First-principles data

BaNb2O3(PO4)2 (R-3m) / r2SCAN (remark: has imaginary modes) / frequency of the most unstable phonon mode -102 cm^-1 / upper limit of the phonon spectrum 1197 cm^-1 / ω_LO,max at Γ 1197 cm^-1
Sr8P5F (I-4) / r2SCAN+rVV10 (remark: has imaginary modes) / frequency of the most unstable phonon mode -90 cm^-1 / upper limit of the phonon spectrum 301 cm^-1 / ω_LO,max at Γ 301 cm^-1